Y₂MnAl₃ [R-3m] by r2SCAN -> plasma energy 3.64 eV, r.m.s. Fermi speed 4.42 ×10⁵ m/s, product of electrical resistivity ρ and carrier mean free path λ 17.9 ×10⁻¹⁶ Ω m², ωp,min 3.46 eV, maximum Drude plasma frequency 3.97 eV, electrical resistivity times electron mean free path (ρ·λ) for transport along the best axis 14.8 ×10⁻¹⁶ Ω m²
C54 TiSi₂ [Fddd], F at an interstitial site by r2SCAN -> F binding energy (one added atom) 0.30 eV, ΔV on adding one F atom 15.2 Å3, total magnetic moment of the cell with one extra F atom relative to the pristine cell 0.00 μB
MgAg2Sn [Fm-3m], (111) surface by r2SCAN -> E_surf 0.55 J/m2
CdHgO2 [I-42d] by MACE-MPA-0 (machine-learned potential) -> formation energy per atom -0.72 eV atom⁻¹
PdTe4 [Pmna] by r²SCAN+rVV10 (remark: metallic, and in good metals electrons carry most of the heat) -> B/G 3.70, longitudinal sound velocity vL 2.78 km/s, transverse acoustic velocity 1.24 km/s, Debye-averaged speed of sound 1.40 km/s, T_Debye 137 K, lower limit of lattice thermal conductivity 0.32 W m⁻¹ K⁻¹
TiGe₂ (111) (Fddd) on Cu₂SiS₃ (010) (Cc) by r²SCAN+rVV10 (remark: this method failed a lab check: work of separation) -> W_sep 1.05 J/m2
HgCdTeSe [R3m] by RPBE (remark: relaxed again to a volume 10% larger than its try's) -> H adsorption energy (RPBE) 0.82 eV
ZnBeS2 [I-42d], P on S's site by r²SCAN+rVV10, against HSE06's band edges -> acceptor ionisation energy (EA − EV) 1.28 eV, ionization energy of the deepest defect level, measured from the nearer band edge 1.28 eV, acceptor-related emission peak energy 2.41 eV, classical capture barrier 3.36 eV
ScPd₅Te [P4/mmm] by r²SCAN, intrinsic part, bands filled at 300 K -> r²SCAN intrinsic SHC for a spin current polarized along its flow direction 95 ħ/e S/cm, σSH (r2SCAN) -30 ħ/e S/cm
Hf₃Pd₁₂Zn [P4/mmm] by r2SCAN -> density of states at the Fermi level 0.36 per eV per atom
stannite Cu₂ZnSiS₄ [I-42m] by r2SCAN -> formation energy per atom -0.68 eV atom⁻¹
YAu₂Sn₂ [P2₁/m] by r2SCAN -> absorptive part of the interband relative permittivity at 3 eV 13, absorptive part of the interband relative permittivity at 5 eV 6.0
GaAl2P3 [C222] by r2SCAN (remark: without LO-TO splitting) -> highest phonon wavenumber at q = 0 (without LO–TO splitting) 454 cm^-1
Sr₂TeSe [R-3m], evaluated at temperature T = 300 K by r²SCAN+rVV10 -> phonon frequency below which 50% of the heat is carried 63 cm^-1, phonon frequency below which 90% of the heat is carried 114 cm^-1
Sr₆Y₂Ga₄O₁₅ [C2], Mn-for-Ga substitution, 4c site (0.01, 0.51, 0.23) by r²SCAN with HSE06 band edges (remark: further charges may be stable) -> zero-phonon line for electron capture in charge state +1 2.64 eV, reorganization energy for electron capture by the q = +1 defect 1.51 eV, mean phonon energy of the q → q − 1 electron-capture transition with q = +1 70 meV, classical electron capture barrier for charge state +1 0.21 eV, PL peak position for radiative electron capture by the +1 charge state 1.13 eV, spectral width of the emission at T = 300 K (e⁻ capture, initial q = +1) 0.82 eV
SrBaAgBi [F-43m] by vdW-DF3-opt1 -> volume 33.3 Å^3/atom
Mn₆Ge₂B [P-62m] by r2SCAN -> local magnetic moment on Ge -0.18 μB, local magnetic moment on B -0.29 μB
amorphous cobalt-iron-boron (42 at.% Co, 39 at.% Fe and 19 at.% B) by r2SCAN (remark: a learned potential made the glass) -> mass density ρm 7.869 g cm⁻³, average number of nearest neighbors per atom 12.2, average bond length d_avg 2.446 angstrom, energy of formation 0.00977 eV atom⁻¹
Mg₅Rh₂ZnIn₂ [P4/mbm] by r2SCAN -> Rh 4d electron count per atom (filled states) 8.8, EF-referenced center of mass of the occupied Rh 4d partial DOS -2.41 eV, Zn 3d electron count per atom (filled states) 10, EF-referenced center of mass of the occupied Zn 3d partial DOS -7.51 eV, In 5s electron count per atom (filled states) 1.5, EF-referenced center of mass of the occupied In 5s partial DOS -5.86 eV
Fe7Al [I4/mmm] by r2SCAN -> mass of Al taken up in step 1 relative to initial sample mass 2.6 %
Na₂NiGaF₇ [Imma] by r²SCAN+U -> hole effective mass along [100] 1.8 mₑ, hole effective mass along c 46 mₑ
Fe₃CuAl₄ [P4/mmm] by r2SCAN -> average atomic basin volume of iron from Bader analysis 18.1 Å3, average atomic basin volume of copper from Bader analysis 17.3 Å3, average atomic basin volume of aluminum from Bader analysis 6.9 Å3
Ca₂Zn₃Ga [Fmmm] by r2SCAN -> EFG tensor eigenvalue Vzz for Ga 9.10 ×10²¹ V/m², ηQ(Ga) 0.01, magnitude of e²qQ/h at the Ga site 37.6 MHz, highest ν_NQR(Ga) 18.8 MHz
Ca₄NiO₆ [R-3c], N-for-O substitution by HSE06 -> (+1/0) thermodynamic transition level above the valence band edge 1.02 eV, (+1/0) thermodynamic transition level below the conduction band edge 2.02 eV, (0/-1) thermodynamic transition level above the valence band edge 2.42 eV, (0/-1) thermodynamic transition level below the conduction band edge 0.62 eV